Simulation summary

With Boltzmann equation in r2SCAN+U, with Mg's mass set to 40.1, we obtain for Mg4VO5 [No. 166] (temperature: 300, mass of: Mg, mass: 40.1) (remark: without scattering by spins) a lattice thermal conductivity along the b axis at 300 K (BTE, r2SCAN+U) with the atomic mass of one element modified of 23.61 W/mK and a κ_L along c at 300 K (r2SCAN+U BTE, modified mass for one element) of 21.34 W/mK.